Calculated properties

r²SCAN with HSE06's opening run on amorphous SiO₂/largely crystalline HfO₂ with a layer of La-Nb oxide containing 50% La and 50% Nb (remark: a learned potential made the glass) finished: theoretical slab band gap = 4.476 eV
DFT-PBEsol run on Mo2P3 (P-6m2) finished: ρph(300 K) in the ab plane = 19.83 μΩ·cm, phonon resistivity ρph parallel to c at T = 300 K = 82.03 μΩ·cm, electron-phonon coupling constant λ = 0.208, electronic MFP λe (T = 300 K) = 10.25 nm
DFT-HSE06 run on LaCrF7 (P21/c) finished: magnitude of the largest Cr magnetic moment within atomic spheres = 1.63 μ_B
DFT-HSE06 run on ZnMgSe2 (Cm), Pm order finished: configurational energy (Pmc21 ordering taken as zero) = 4.066 meV/atom